Computed values

formula & space group & case & experimental value & functional & remark & result \\
\hline
LiCuVO4 & Imma & - & - & r2SCAN shifted to the HSE06 gap & - & direct absorption onset at α = 1 μm⁻¹ 3.78 eV; computed absorption threshold measured from the band-gap energy 0.46 eV; direct absorption onset at α = 10 μm⁻¹ 4.05 eV; absorption coefficient at 589 nm from direct transitions 0.00 per μm; maximum theoretical PV efficiency for a 0.5-micrometer-thick absorber (direct absorption only) 0.6 % \\
CuAsTe & Pnma & - & - & HSE06 & - & computed energy gap including spin-orbit interaction 0.00 eV \\
barium lanthanum telluride Ba5La3Te8 & R-3m & - & - & r2SCAN & - & D_calc 5.57 g/cm^3; formation energy ΔEcp relative to the most competing phases 36 meV atom⁻¹; atomisation energy per atom 4.49 eV/atom; electronic DOS g(EF) 0.46 per eV per atom \\
AgZnPO4 & I-4 & - & - & r2SCAN & - & computed Eg 2.4 eV \\
Zr-Nb-Ni compound ZrNbNi & P21/m & - & - & r2SCAN & - & color coordinate L* 82; a* coordinate in CIELAB color space 2; colour coordinate b* 4; chroma (C*ab) 4 \\
Sr-Rh-Pb compound SrRhPb & C2/m & - & - & r2SCAN & - & color coordinate L* 78; a* coordinate in CIELAB color space 1; colour coordinate b* 9; chroma (C*ab) 9 \\
Ba2CoPtN & P4/mmm & - & - & r2SCAN & - & computed Eg 0.0 eV \\
CaTl3 & Pm-3m & - & - & r2SCAN & metallic, and in good metals electrons carry most of the heat & bulk/shear modulus ratio 2.42; longitudinal wave speed cL 2.44 km s⁻¹; vt 1.26 km s⁻¹; mean sound velocity vm 1.41 km s⁻¹; Debye temp. 138 K; minimum lattice thermal conductivity κ_min 0.30 W/(m K) \\
α-As2Te3 & C2/m & arsenic interstitial (As_i), growth conditions most conducive to defect formation & - & r2SCAN+rVV10 with HSE06 band edges & further charges may be stable; From another starting structure this defect rearranged the whole cell, so a lower form exists, its energies are upper limits, and its levels may be wrong & formation energy with the Fermi level at midgap 1.65 eV \\
zincblende GaP & - & oxygen-on-phosphorus substitution adjacent to a sulfur-on-phosphorus substitution (O_P–S_P) & - & HSE06 & the host may rearrange around O_P–S_P(0) & net spin moment at charge 0 0 μB \\
LiCuPaTe3 & Cmcm & - & - & r2SCAN+rVV10 & - & mh* (DOS) 2.1 m_e; VB effective density of states at room temperature 7.5e+19 cm⁻³; valence-band separation Ev1 − Ev2 within the VBM spin channel 0.00 eV \\
Ba3In2O5Te & P4/mmm & - & - & r2SCAN & - & atomic volume 20 Å³ per atom \\
wurtzite ZnO & P63mc & silver-on-zinc substitution adjacent to an interstitial hydrogen atom (Ag_Zn–H_i) & - & HSE06 & - & complex binding energy for Ag_Zn⁰ + H_i⁺¹ → (Ag_Zn–H_i)⁺¹ (positive = bound) 0.64 eV; complex binding energy for Ag_Zn⁻¹ + H_i⁺¹ → (Ag_Zn–H_i)⁰ (positive = bound) 1.19 eV \\
Ca-Pd-Ag compound Ca3Pd2Ag2 & Cmmm & - & - & r2SCAN & - & n(Pd 4d) per atom summed over filled states 9.7; EF-referenced center of mass of the occupied Pd 4d partial DOS -2.80 eV; n(Ag 4d) per atom summed over filled states 9.9; EF-referenced center of mass of the occupied Ag 4d partial DOS -4.92 eV \\
scandium selenide Sc3Se4 & C2/m & - & - & r2SCAN & - & intraband plasma frequency Ωp 3.1 eV; ⟨v_F²⟩^(1/2) 0.49 ×10⁶ m/s; logarithmic moment ωln of the Eliashberg function 19 meV; Allen–Dynes root-mean-square phonon frequency ω2 22 meV; λ⟨ω²⟩ 130 meV²; energy below which phonons contribute 50% of the EPC constant λ 21 meV \\
silver bismuth manganese selenide Ag3Bi3MnSe8 & R-3m & at 300 kelvin & - & r2SCAN+rVV10 & - & upper cut-off frequency enclosing 50% of the integrated spectral thermal conductivity κ(ω) for 100 nm grains 40 cm⁻¹; upper cut-off frequency enclosing 90% of the integrated spectral thermal conductivity κ(ω) for 100 nm grains 117 cm⁻¹ \\
rubidium palladium plutonium oxide Rb2PdPu3O12 & R-3 & - & - & r2SCAN+U & - & formation energy relative to the convex hull 103 meV atom⁻¹; D_calc 6.31 g/cm^3 \\
V-Cr compound VCr & Imma & - & - & r2SCAN & The state that began with all its spins parallel has lost its moments, and lies 9.5 meV per spin above this order in r2SCAN, which is far less than parallel spins do in the model. So its spins don't follow the model, and none of these values can be relied on & TN 747 K; MFA critical temperature Tc 1250 K; Curie–Weiss temperature -2350 K; bandwidth of spin-wave excitations 530 meV \\
Ga3SiCN3 & Pm & - & - & QSGW with the vertex & - & vertex-corrected QSGW band gap 4.35 eV; minimum vertical gap Eg,dir at the vertex-corrected QSGW level 4.35 eV \\
ordered GeSe0.75S0.25 & P-1 & missing selenium atom (v_Se), 2i position, fractional coordinates 0.3, 0.3, 0.35 & - & r2SCAN+rVV10 with HSE06 band edges & further charges may be stable & spectral width of the emission at room temperature (e⁻ capture, initial q = +2) 0.30 eV \\
cesium tantalum telluride Cs3TaTe4 & Pnma & (101) slab & - & r2SCAN+rVV10 & - & surface energy σ 0.3 J m-2 \\
ordered Cs0.5Li0.5TlSe & Pmc21 & - & - & r2SCAN+rVV10 & - & Li–Se nearest-neighbor distance 2.49 Å; Tl–Se nearest-neighbor distance 3.02 Å; Cs–Se nearest-neighbor distance 3.50 Å \\
wurtzite MgSe & - & - & MgSe (zinc blende, F-43m): band gap = 4.05 eV (300 K) & WC & - & computed maximum gap around the Fermi energy 2.652 eV; computed energy gap between occupied and unoccupied states 2.652 eV \\
Au-Li-Cu compound AuLiCu2 & P4/mmm & - & - & OFR2 & - & atomic volume 13 Å³ per atom \\